First-principles data

| crystal | space group | method | Sommerfeld constant from r2SCAN with any spin-orbit coupling correction included [mJ/(mol K²)] | superconducting transition temperature from anisotropic Eliashberg theory in r2SCAN, including any correction for spin-orbit coupling [K] | λ_ep | isotropic Eliashberg T_c [K] | λ × mean-squared phonon energy from r2SCAN (SOC correction included, if any) [meV²] | logarithmic average phonon frequency ω_log in r2SCAN, including any spin-orbit correction [meV] |
|---|---|---|---|---|---|---|---|---|
| tantalum silicide Ta2Si | I4/mcm | Eliashberg theory (on r²SCAN's linear response, with PBEsol's spin-orbit correction) | 3.03 | 0.0 | 0.27 | 0.0 | 110 | 16.0 |